DFT results

compound; space group; case; theory; remark; result
Ge2LaNi2Zr; P-3m1, trigonal; (11-20) face, slab thickness = 8.3 Å; rev-vdW-DF2; doubtful: it includes the strain energy of another functional's geometry; surface formation energy 1.75 J/m^2
GaSb-I; -; -; r2SCAN meta-GGA; -; volume per atom 28.8 Å³ per atom
CaFeOSe; Cmc21, orthorhombic; -; r2SCAN meta-GGA; without LO-TO splitting; highest optical phonon frequency at Γ 568 1/cm
β-O3Rh2; -; -; r²SCAN shifted to the HSE06 gap; -; "real part of the refractive index for E ∥ a at 589 nm 3.68; nb(589 nm) 3.78; n (E ∥ c, λ = 589 nm) 3.53"